melt-quenched amorphous Al0.25Hf0.125O0.625, v_Al defect, mean over sites by HSE06 (remark: this method missed its lab check; a learned potential made the glass) => vertical (Franck–Condon) -2 → -3 transition level above the VBM 3.74 eV, vertical charge transition level below the CBM, charge -2 to -3 1.99 eV